{"formula": "tetragonal Hf₂ZrC₃ (hafnium zirconium carbide)", "sg": "No. 139", "xc": "WC", "unit cell volume [Å³]": 149.7, "number of atoms in the cell": 12}
{"formula": "In4TeSeS2", "sg": "P3m1", "xc": "MACE-MPA-0+D3(BJ) (machine-learned potential)", "unit cell volume [Å³]": 477.2, "number of atoms in the cell": 16, "volume per atom [Å³]": 29.83}
{"formula": "tetragonal CdTlPbSb (cadmium thallium lead antimonide)", "sg": "No. 129", "xc": "r²SCAN", "volume of the unit cell [Å³]": 242.9, "number of atoms in the cell": 8}
{"formula": "Ge", "xc": "r²SCAN", "conventional cell volume (8 atoms) [Å³]": 183.0}
{"formula": "orthorhombic Cu₃In₂Sn intermetallic", "sg": "No. 38", "xc": "SevenNet-0 (machine-learned potential)", "unit cell volume (Z = 2) [Å³]": 223.0, "volume per atom [Å³]": 18.58}
{"formula": "trigonal CaAlSiH", "sg": "No. 156", "xc": "r²SCAN", "unit cell volume [Å³]": 69.76, "number of atoms in the cell": 4, "volume per atom [Å³]": 17.44}
{"formula": "trigonal BiSBr", "sg": "No. 156", "xc": "BLYP+D3", "conventional cell volume [Å³]": 93.36, "number of atoms in the cell": 3}
{"formula": "orthorhombic PdAu₅Ni₄ intermetallic", "sg": "No. 65", "xc": "GGA-PBEsol", "unit-cell volume (Z = 2) [Å³]": 282.7}
{"formula": "monoclinic Sn₆S₅ (tin sulfide)", "sg": "No. 12", "xc": "r²SCAN", "volume of the conventional unit cell (22 atoms) [Å³]": 552.7}
{"formula": "monoclinic Ce₂PuI₆ (cerium plutonium iodide)", "sg": "No. 12", "xc": "r²SCAN+rVV10", "unit cell volume (18 atoms) [Å³]": 724.3, "volume per atom [Å³]": 40.24}
{"formula": "orthorhombic V₄Ge₂C", "sg": "No. 55", "xc": "r²SCAN", "unit cell volume [Å³]": 179.3, "number of formula units Z": 2}
{"formula": "Y3Co2In3", "sg": "P-62m", "xc": "SevenNet-l3i5 (machine-learned potential)", "unit cell volume [Å³]": 177.7, "number of atoms in the cell": 8}
{"formula": "Ti4Mn6AlGe", "sg": "P-3m1", "xc": "r²SCAN", "cell volume V [Å³]": 172.1, "number of formula units Z": 1}
{"formula": "trigonal CsRbZrF₆ (cesium rubidium zirconium fluoride)", "sg": "No. 164", "xc": "r²SCAN", "cell volume (18 atoms) [Å³]": 331.6}
{"formula": "tetragonal CSi₃", "sg": "No. 115", "xc": "PET-MAD-S 1.6 (machine-learned potential)", "cell volume (8 atoms) [Å³]": 115.8}
{"formula": "tetragonal Pd₅PtCu₂ intermetallic", "sg": "No. 129", "xc": "r²SCAN", "volume of the unit cell (Z = 2) [Å³]": 226.7}
{"formula": "monoclinic Ag₃InGa₂Se₆ (silver indium gallium selenide)", "sg": "No. 12", "xc": "GGA-PBEsol", "cell volume (Z = 2) [Å³]": 487.9, "volume per atom [Å³]": 20.33}
{"formula": "orthorhombic Pb₂CoPaS₅ (lead cobalt protactinium sulfide)", "sg": "No. 36", "xc": "r²SCAN", "conventional cell volume (36 atoms) [Å³]": 857.9}
{"formula": "monoclinic Ag₆Al intermetallic", "sg": "No. 12", "xc": "EAM (force field)", "volume of the conventional unit cell [Å³]": 237.5, "number of formula units Z": 2, "volume per atom [Å³]": 16.96}
{"formula": "orthorhombic Cs₃IO₅", "sg": "No. 63", "xc": "r²SCAN", "conventional cell volume [Å³]": 797.0, "number of formula units Z": 4}
{"formula": "triclinic TaPo₂Cl₆", "sg": "No. 2", "xc": "r²SCAN+rVV10", "cell volume V (Z = 2) [Å³]": 517.9}
{"formula": "tetragonal MgHgS₂ (magnesium mercury sulfide)", "sg": "No. 115", "xc": "r²SCAN", "cell volume V [Å³]": 97.01, "number of formula units Z": 1}
{"formula": "vacancy-ordered double perovskite Cs₂HfCl₆", "xc": "PET-OMat-S+D3(BJ) (machine-learned potential)", "unit cell volume [Å³]": 1130, "number of formula units Z": 4}
{"formula": "orthorhombic La₃Ni intermetallic", "sg": "No. 62", "xc": "HSE06+D3", "unit cell volume [Å³]": 447.4, "number of atoms in the cell": 16, "volume per atom [Å³]": 27.96}
{"formula": "monoclinic Cu₂CdSiTe₂Se₂", "sg": "No. 5", "xc": "r²SCAN+rVV10", "cell volume V [Å³]": 395.5, "number of atoms in the cell": 16}
{"formula": "hexagonal TaSiC₂", "sg": "No. 186", "xc": "SevenNet-l3i5 (machine-learned potential)", "unit cell volume (Z = 2) [Å³]": 99.12}
{"formula": "rhombohedral HfZrGe₂ (hafnium zirconium germanide)", "sg": "No. 166", "xc": "BEEF-vdW", "unit cell volume (hexagonal axes) [Å³]": 244.6, "number of formula units Z": 3}
{"formula": "KClO₃ phase II", "sg": "No. 160", "xc": "r²SCAN", "unit cell volume (hexagonal axes) [Å³]": 243.2, "number of formula units Z": 3, "volume per atom [Å³]": 16.21}
{"formula": "cubic Ba₃CaO₄ (barium calcium oxide)", "sg": "No. 221", "xc": "rSCAN", "unit cell volume (8 atoms) [Å³]": 157.4, "volume per atom [Å³]": 19.68}
{"formula": "rhombohedral BaPtZnIn intermetallic", "sg": "No. 160", "xc": "r²SCAN+SOC", "volume of the unit cell (hexagonal axes) [Å³]": 319.0, "number of formula units Z": 3, "volume per atom [Å³]": 26.59}
{"formula": "rhombohedral Rb₃(CO₃)F", "sg": "No. 167", "xc": "r²SCAN+rVV10", "unit cell volume (hexagonal axes, 48 atoms) [Å³]": 871.7}
{"formula": "trigonal MnAs₂O₆", "sg": "No. 162", "xc": "GGA-PBEsol", "unit cell volume (Z = 1) [Å³]": 95.52}